IrSr₂P (No. 38)
functional: HSE06
computed band gap with spin-orbit coupling: 0.00 eV

Mg2Pt2Zn3 (C2/m)
functional: r2SCAN
computed band gap with spin-orbit coupling: 0.00 eV

Ag4SnP10 (R3m)
functional: HSE06
computed band gap with spin-orbit coupling: 0.00 eV

BaIr2BP (I4mm)
functional: HSE06
computed band gap with spin-orbit coupling: 0.00 eV

Sn₃Ca₅ (No. 140)
functional: r2SCAN
computed band gap with spin-orbit coupling: 0.00 eV

HgW7Si14N28 (P-6)
functional: HSE06
computed band gap with spin-orbit coupling: 2.65 eV

Y₂CaTe₃ (No. 71)
functional: HSE06
computed band gap with spin-orbit coupling: 0.00 eV

PtCo₂Te₄ (No. 227)
functional: HSE06
computed band gap with spin-orbit coupling: 0.00 eV

SnScLa (No. 129)
functional: r2SCAN
computed band gap with spin-orbit coupling: 0.00 eV

HgPd₅S (No. 123)
functional: HSE06
computed band gap with spin-orbit coupling: 0.00 eV

AgRh2Te4 (Fd-3m)
functional: HSE06
computed band gap with spin-orbit coupling: 0.00 eV

Hf4Zr3 (P63/m)
functional: r2SCAN
computed band gap with spin-orbit coupling: 0.00 eV

PbSnSe2 (P4/mmm)
functional: r²SCAN+rVV10
computed band gap with spin-orbit coupling: 0.00 eV

Zn₂PbSrF₈ (No. 82)
functional: HSE06
computed band gap with spin-orbit coupling: 6.18 eV
computed least direct gap with spin-orbit coupling: 6.18 eV

Fr2TlAuCl6 (Fm-3m)
functional: HSE06
computed band gap with spin-orbit coupling: 0.00 eV

Cr4GaSnN2 (P-6m2)
functional: r2SCAN
computed band gap with spin-orbit coupling: 0.00 eV

RhIr2InB (P4/mmm)
functional: r2SCAN
computed band gap with spin-orbit coupling: 0.00 eV

Mg8Cd16Zn7PdO32 (C2/m)
functional: r²SCANh
computed band gap with spin-orbit coupling: 0.73 eV
density: 7.08 g/cm³
energy above competing phases: 95 meV/atom

SnLa₂Si₂ (No. 127)
functional: r2SCAN
computed band gap with spin-orbit coupling: 0.00 eV

GaRhFeTa (No. 216)
functional: r2SCAN
computed band gap with spin-orbit coupling: 0.00 eV

U₂ThCs₃Te₆ (No. 12)
functional: r²SCAN+rVV10
computed band gap with spin-orbit coupling: 0.00 eV

GaPt₁₄Mn (No. 38)
functional: r2SCAN
computed band gap with spin-orbit coupling: 0.00 eV